Na2Pb3USe6 [C2/m] by r²SCAN+rVV10 shifted to the HSE06 gap → calculated offset of the absorption onset above the band gap 0.19 eV, E_onset (direct absorption, α = 10/μm) 3.09 eV, optical absorption coefficient for vertical transitions at a wavelength of 589 nm 0.00 per μm, ideal solar cell efficiency η (thickness L = 0.5 μm, direct absorption) 11.6 %
tetragonal Ba3HfS5 [I4/mcm] by r²SCAN+rVV10 shifted to the HSE06 gap → calculated offset of the absorption onset above the band gap 0.63 eV, E_onset (direct absorption, α = 10/μm) 3.58 eV, optical absorption coefficient for vertical transitions at a wavelength of 589 nm 0.00 per μm, ideal solar cell efficiency η (thickness L = 0.5 μm, direct absorption) 4.3 %
rhombohedral InUI6 [R-3] by r²SCAN+U shifted to the HSE06 gap → calculated offset of the absorption onset above the band gap 0.02 eV, E_onset (direct absorption, α = 10/μm) 1.27 eV, optical absorption coefficient for vertical transitions at a wavelength of 589 nm 0.00 per μm, ideal solar cell efficiency η (thickness L = 0.5 μm, direct absorption) 23.8 %
monoclinic RbHgF4 [C2/c] by r²SCAN shifted to the HSE06 gap → calculated offset of the absorption onset above the band gap 0.03 eV, E_onset (direct absorption, α = 10/μm) 3.58 eV, optical absorption coefficient for vertical transitions at a wavelength of 589 nm 0.00 per μm, ideal solar cell efficiency η (thickness L = 0.5 μm, direct absorption) 5.9 %
K2SBr2Cl4 [I4/m] by r²SCAN+rVV10 shifted to the HSE06 gap → calculated offset of the absorption onset above the band gap 0.46 eV, E_onset (direct absorption, α = 10/μm) 2.79 eV, optical absorption coefficient for vertical transitions at a wavelength of 589 nm 0.00 per μm, ideal solar cell efficiency η (thickness L = 0.5 μm, direct absorption) 6.7 %
GeVSe3 [P-1] by r²SCAN+rVV10 shifted to the HSE06 gap → calculated offset of the absorption onset above the band gap 0.00 eV, E_onset (direct absorption, α = 10/μm) 1.99 eV, optical absorption coefficient for vertical transitions at a wavelength of 589 nm 21 per μm, ideal solar cell efficiency η (thickness L = 0.5 μm, direct absorption) 27.0 %
orthorhombic RbK2GaAs2 [Ibam] by r²SCAN+rVV10 shifted to the HSE06 gap → calculated offset of the absorption onset above the band gap 0.21 eV, E_onset (direct absorption, α = 10/μm) 2.06 eV, optical absorption coefficient for vertical transitions at a wavelength of 589 nm 14 per μm, ideal solar cell efficiency η (thickness L = 0.5 μm, direct absorption) 26.6 %
orthorhombic ordered Sn0.75Ge0.25Se [Pmn2_1] by r²SCAN+rVV10 shifted to the HSE06 gap → calculated offset of the absorption onset above the band gap 0.03 eV, E_onset (direct absorption, α = 10/μm) 0.90 eV, optical absorption coefficient for vertical transitions at a wavelength of 589 nm 75 per μm, ideal solar cell efficiency η (thickness L = 0.5 μm, direct absorption) 13.4 %
orthorhombic SrGdCuSe3 [Pnma] by r²SCAN+rVV10 shifted to the HSE06 gap → calculated offset of the absorption onset above the band gap 0.38 eV, E_onset (direct absorption, α = 10/μm) 3.14 eV, optical absorption coefficient for vertical transitions at a wavelength of 589 nm 0.065 per μm, ideal solar cell efficiency η (thickness L = 0.5 μm, direct absorption) 13.0 %
monoclinic Ba4Cu2O7 [P2_1/c] by r²SCAN shifted to the HSE06 gap → calculated offset of the absorption onset above the band gap 0.03 eV, E_onset (direct absorption, α = 10/μm) 2.47 eV, optical absorption coefficient for vertical transitions at a wavelength of 589 nm 0.00 per μm, ideal solar cell efficiency η (thickness L = 0.5 μm, direct absorption) 17.8 %
BaCeNiS3 [Cmcm] by r²SCAN shifted to the HSE06 gap → calculated offset of the absorption onset above the band gap 0.23 eV, E_onset (direct absorption, α = 10/μm) 1.26 eV, optical absorption coefficient for vertical transitions at a wavelength of 589 nm 24 per μm, ideal solar cell efficiency η (thickness L = 0.5 μm, direct absorption) 23.8 %
monoclinic Cs2BaPb2S4 [C2/m] by r²SCAN+rVV10 shifted to the HSE06 gap → calculated offset of the absorption onset above the band gap 0.22 eV, E_onset (direct absorption, α = 10/μm) 3.07 eV, optical absorption coefficient for vertical transitions at a wavelength of 589 nm 0.82 per μm, ideal solar cell efficiency η (thickness L = 0.5 μm, direct absorption) 17.8 %